Simulation summary

According to PBEsol+DMFT, tetragonal HfMn₂Cu₃ [P4/mmm] (lattice fixed to that of HfMn₂Zn₃) has a largest local d moment surviving at long times in the paramagnet of 3.620 μB and a maximum equal-time d-shell moment of 3.741 μB.
At the PBEsol+DMFT level, C6H8Br2N2Ni [P2/c] shows a largest local d moment surviving at long times in the paramagnet of 1.462 μB and a maximum equal-time d-shell moment of 1.565 μB.
At the PBEsol+DMFT level, orthorhombic ordered Hf₀.₂₅Zr₀.₅Ti₀.₂₅N [Pmmm] shows a largest local d moment surviving at long times in the paramagnet of 0.172 μB, a maximum equal-time d-shell moment of 1.460 μB and a quasiparticle mass renormalization of 1.119.
At the PBEsol+DMFT level, BaCo6As2 [P4/mmm] (+0.8% biaxial strain in the (001) plane) shows a largest local d moment surviving at long times in the paramagnet of 1.133 μB, a maximum equal-time d-shell moment of 1.674 μB and a quasiparticle mass renormalization of 2.500.
At the PBEsol+DMFT level, rhombohedral ordered Mg₀.₅Zn₀.₅TiPt₂ [R3̄m] shows a largest local d moment surviving at long times in the paramagnet of 0.162 μB, a maximum equal-time d-shell moment of 1.568 μB and a quasiparticle mass renormalization of 1.103.
According to PBEsol+DMFT, Te on the Ti site in tetragonal Sn₂TiO₄ [P4₂/mbc] (1 out of 4) has a largest local d moment surviving at long times in the paramagnet of 0.000 μB and a maximum equal-time d-shell moment of 1.178 μB.
According to PBEsol+DMFT, cubic ZrRh₂Cu [Fm3̄m] has a largest local d moment surviving at long times in the paramagnet of 0.062 μB, a maximum equal-time d-shell moment of 1.177 μB and a quasiparticle mass renormalization of 1.081.
At the PBEsol+DMFT level, Fe7Sn [I4/mmm] shows a largest local d moment surviving at long times in the paramagnet of 2.347 μB and a maximum equal-time d-shell moment of 2.610 μB.
At the PBEsol+DMFT level, WMo2Se2Te4 [P-6m2] shows a largest local d moment surviving at long times in the paramagnet of 0.000 μB and a maximum equal-time d-shell moment of 1.772 μB.
At the PBEsol+DMFT level, Mg3FeO4 [Pm-3m] (remark: not the ground state) shows a largest local d moment surviving at long times in the paramagnet of 3.832 μB and a maximum equal-time d-shell moment of 3.853 μB.
At the PBEsol+DMFT level, cubic Mo₃Cu [Pm3̄n] shows a largest local d moment surviving at long times in the paramagnet of 0.066 μB, a maximum equal-time d-shell moment of 1.765 μB and a quasiparticle mass renormalization of 1.112.